r2SCAN+rVV10 gives monoclinic YLa5Te6 [C2/m] a nearest-neighbour Y–Te distance of 3.10 Å and a nearest-neighbour La–Te distance of 3.21 Å. r2SCAN meta-GGA gives tetragonal RuNiLaGe2 [I-4m2] a nearest-neighbour Ni–Ge distance of 2.41 Å, a nearest-neighbour Ru–Ge distance of 2.41 Å and a nearest-neighbour La–Ge distance of 3.23 Å.